Simulation summary

We ran r2SCAN+U on VCaAs2O7 (space group P21/c) and found that its cell volume is 612.9 Å³ and its number of formula units Z is 4. We ran LDA on the Pd-Rh-In compound PdRhIn2 (space group P4/mmm) and found that its unit cell volume is 65.10 Å³ and its number of atoms in the cell is 4. We ran r2SCAN on samarium silver uranium oxide (SmAgUO5) (space group Cc) and found that its unit cell volume is 503.4 Å³ and its number of atoms in the cell is 32. We ran PET-OMat-S (machine-learned potential) on ordered Ga0.25Al0.75N (space group P-4m2) and found that its cell volume is 87.39 Å³ and its number of atoms in the cell is 8.